Calculated properties

Crystal	Space group	Functional	Result
C<sub>8</sub>H<sub>6</sub>Cl<sub>2</sub>CuN<sub>2</sub>	C2/m	r²SCAN+rVV10	unit-cell volume (76 atoms) 815.5 Å³
Be<sub>9</sub>Zn<sub>3</sub>PoSe<sub>11</sub>	P3m1	r²SCANh	conventional cell volume (24 atoms) 458.4 Å³